Simulation summary

Compound  Space group  System  Functional  Remark  Result
KIn2TaSe4  #121  -  r²SCAN+D3(BJ)  -  direction-averaged optical dielectric constant 7.179; mean long-wavelength refractive index 2.679
BaGaH4I  #12  -  DFT (r2SCAN)  -  energy spacing of the two uppermost valence bands 0.21 eV
Ba2Pt4ZnAs3  #115  -  DFT (r2SCAN)  -  absorption cross section per particle volume (C_abs/V) for a small sphere immersed in water, 400 to 700 nm 20 μm²/μm³; absorption cross section per particle volume (C_abs/V) for a small sphere immersed in water, 700 to 1350 nm 7.9 μm²/μm³
(10-14)-oriented LaZnSn surface  #194  top layer Zn, then Sn, Sn, Zn and 4 La  DFT (r2SCAN)  -  scalar surface stress ½ Tr f (positive if tensile) 0.9 N/m
La3MgO  #47  -  r²SCAN+rVV10  metallic, and in good metals electrons carry most of the heat  B/G ratio 1.76; longitudinal wave velocity 3.80 km s⁻¹; shear sound velocity 2.16 km s⁻¹; v_m 2.40 km s⁻¹; Debye temperature (Θ_D) 238 K; glass limit of κ_lat 0.50 W/m-K
rhombohedral Ga7Te10(01-12) deposited on cubic InP(110)  -  -  r²SCAN+rVV10 with HSE06 band edges  -  valence band offset E_v(film) − E_v(substrate) 0.191 eV; conduction band offset E_c(film) − E_c(substrate) 0.297 eV
a-Mo0.46Ni0.27W0.27  -  -  DFT (r2SCAN)  a learned potential made the glass; this method failed its lab check  thermal conductivity κ at 100 K 2.51 W/m-K; thermal conductivity κ at 150 K 3.60 W/m-K; thermal conductivity κ at 200 K 4.63 W/m-K; thermal conductivity κ at 250 K 5.64 W/m-K; thermal conductivity κ at 400 K 8.68 W/m-K; thermal conductivity κ at 500 K 10.7 W/m-K
Sr2CaZn  #44  -  DFT (r2SCAN)  -  formation enthalpy -0.05 eV/atom
BaRuGa2Al  #123  -  DFT (r2SCAN)  -  V_zz at the Al nucleus -6.93 ×10²¹ V/m²; η_Q(Al) 0.00; absolute value of eQV_zz/h at the aluminum nucleus 24.6 MHz; max. NQR freq. (Al) 7.37 MHz
AgGa3Al  #51  -  DFT (r2SCAN)  -  formation enthalpy 0.09 eV/atom
FePd3Cu2  #123  -  DFT (r2SCAN)  -  μ_0M 0.57 T; degree of spin polarisation at the Fermi energy -52 %
ordered In0.625Al0.375As  #6  -  DFT-PBEsol  -  lattice parameter a 7.253 angstrom; cell length b 4.193 angstrom; c-axis length 13.90 angstrom
RaN  #12  -  hybrid DFT (HSE06)  -  calculated minimum direct band gap 0.91 eV; calculated band gap including spin-orbit coupling 0.88 eV
amorphous Ni50Ta50  -  -  DFT (r2SCAN)  a learned potential made the glass; some cells are partly ordered  specific heat capacity in the harmonic approximation at 500 K 0.204 J/(g K); specific heat capacity in the harmonic approximation at 600 K 0.205 J/(g K)
ordered Hf0.5Zr0.5O  #174  -  DFT (r2SCAN)  -  average volume per atom 12.7 Å^3/atom
orthorhombic silicon diselenide  -  holes in the valence band  r²SCAN with spin–orbit coupling  -  S at carrier concentration 1e+18 cm⁻³ and T = 600 K 699 μV K⁻¹; S at carrier concentration 1e+19 cm⁻³ and T = 600 K 501 μV K⁻¹; S at carrier concentration 1e+20 cm⁻³ and T = 600 K 304 μV K⁻¹; S at carrier concentration 1e+21 cm⁻³ and T = 600 K 121 μV K⁻¹
Sr2GaAlSe5  Cmc21  Ga on Sr's site, site 4a at 0 0.12 0.38  r²SCAN+rVV10 with HSE06 band edges  further charges may be stable  zero-phonon line for hole capture in charge state 0 1.28 eV; relaxation energy for hole capture in charge state 0 0.63 eV; ⟨ħω⟩ (h⁺ capture, initial q = 0) 19 meV; lower-bound Huang-Rhys factor for capture of a hole by the defect with charge 0 33.7; classical activation energy for non-radiative capture of a hole by the defect with charge 0 0.16 eV; free-to-bound emission peak (radiative hole capture, initial q = 0) 0.65 eV
ZrNiB4  Cmmm  -  DFT (r2SCAN)  -  average volume per atom 8.9 Å^3/atom
LuCu3Fe4O12  #204  -  r²SCAN+U  -  shortest Cu–O bond length 1.86 angstrom; shortest Fe–O bond length 1.99 angstrom; shortest Lu–O bond length 2.56 angstrom
Ti5NbPd4  #123  -  DFT (r2SCAN)  -  per-atom electron population of the occupied Ti(3d) states 2.8; titanium 3d band centre (filled states only, Fermi level at zero) -1.81 eV; per-atom electron population of the occupied Nb(4d) states 4.5; niobium 4d band centre (filled states only, Fermi level at zero) -1.44 eV; per-atom electron population of the occupied Pd(4d) states 9.2; palladium 4d band centre (filled states only, Fermi level at zero) -4.00 eV
Cu3TaTe4 (copper tantalum telluride)  #215  -  r²SCAN and r²SCAN+rVV10  signs depend on the cell's orientation  Pockels coefficient r41 1.05 pm/V
2H-WTe2  P63/mmc  -  r²SCAN+rVV10 and r²SCAN  -  Raman shift of the strongest line 184 1/cm; percent area of the most intense Raman band 93; scattering efficiency of the strongest Raman line 6300 ×10⁻⁹ per cm per sr; spectrally integrated Raman efficiency (all bands) 6800 ×10⁻⁹ per cm per sr; orientationally averaged clamped-ion permittivity 14.43
Co5Pt  #65  -  DFT-PBEsol  -  lowest zone-center optical phonon frequency (negative if imaginary) 126.9 1/cm
Cu6Hg3As4S12  R3  -  DFT (r2SCAN)  -  formation enthalpy -0.26 eV/atom
Hf4C2SbTe  P-6m2  -  DFT (r2SCAN)  -  per-atom electron population of the occupied Hf(5d) states 3.0; per-atom electron population of the occupied C(2p) states 3.4; carbon 2p band centre (filled states only, Fermi level at zero) -3.73 eV; per-atom electron population of the occupied Sb(5s) states 1.5; antimony 5s band centre (filled states only, Fermi level at zero) -9.90 eV; per-atom electron population of the occupied Sb(5p) states 3.6
Ba8Cu5AuZn2  #42  -  AM05  -  near-Fermi-level density of states (DOS, window half-width ≈ 0.4 eV) 0.691 states/eV per atom
YBe2B4O8(BO3)  #33  -  DFT (r2SCAN)  -  average atomic basin volume of yttrium from Bader analysis 12.8 Å^3; average atomic basin volume of beryllium from Bader analysis 1.3 Å^3; average atomic basin volume of boron from Bader analysis 1.5 Å^3; average atomic basin volume of oxygen from Bader analysis 14.7 Å^3
zircon (ZrSiO4)  -  H_i–F_O center  hybrid DFT (HSE06)  -  total magnetization for charge state q = +2 0 μ_B; total magnetization for charge state q = 0 0 μ_B; total magnetization for charge state q = -1 1 μ_B; total magnetization for charge state q = -2 0 μ_B
CuHg2InS4  #82  -  DFT (r2SCAN)  -  shear modulus 20 GPa; Young's modulus (Y) 55 GPa
SrMn3O4  #12  -  r²SCAN+U  -  mass density 5.31 g/cm3; energy relative to competing phases 19 meV/atom
GdPaZr4O12  C2/m  -  DFT (r2SCAN)  -  mass density 7.45 g/cm3; energy relative to competing phases 68 meV/atom; atomisation energy per atom 7.47 eV/atom
Ga2TeSH2  #1  -  rVV10  -  formation enthalpy -0.33 eV/atom